Calculated properties

HSE06 run on sinoite (Si2ON2), point defect Nb_{Si} finished: E(0/+) - E_VBM = 3.01 eV, E_CBM - E(0/+) = 3.58 eV, E(-/0) - E_VBM = 4.58 eV, E_CBM - E(-/0) = 2.01 eV, E(2-/-) - E_VBM = 5.71 eV, E_CBM - E(2-/-) = 0.87 eV
r2SCAN+DMFT at 600 K with a fixed double counting run on Ta2Be in I4/mcm finished: minimum of the magnetic-ion character at the VBM and at the CBM (DMFT, 0 if gapless or if the gap is set by a wide band) = 0.00 %
r²SCAN run on Sc4ZrAu5 in Pmmm finished: scandium 3d occupation number per atom = 1.9, occupied Sc 3d band centre relative to E_F = -2.47 eV, zirconium 4d occupation number per atom = 3.1, occupied Zr 4d band centre relative to E_F = -2.17 eV, gold 5d occupation number per atom = 9.6, occupied Au 5d band centre relative to E_F = -5.22 eV
HSE06 run on Ag(BF4)F in P4/n finished: calculated smallest direct gap = 2.88 eV